Calculated properties

Within r2SCAN, AgLaCaSSe2 in Cmcm is found to have a volume of the unit cell of 607.5 Å³ and a number of formula units Z of 4.

Within HSE06, CdBe3STe3 in R3m is found to have a volume of the unit cell (hexagonal axes) of 552.5 Å³ and a number of formula units Z of 3.

Within PET-OMat-S (machine-learned potential), CuK5As2 in R-3m is found to have a volume of the unit cell (hexagonal axes, Z = 3) of 766.6 Å³.

Within r2SCAN, ReBO4 in I41/amd is found to have a volume of the unit cell of 211.2 Å³ and a number of atoms in the cell of 24.